{"compound": "LiInMo3O8", "space_group": "P3m1, No. 156", "method": "r2SCAN+U shifted to the HSE06 gap", "calculated absorption onset relative to the band gap [eV]": 0.00, "direct absorption edge (α = 10 μm⁻¹) [eV]": 2.94, "589 nm absorption coefficient due to k-conserving transitions [per μm]": 0.00, "theoretical maximum power conversion efficiency of a 0.5 μm thick solar cell from direct absorption [%]": 9.0}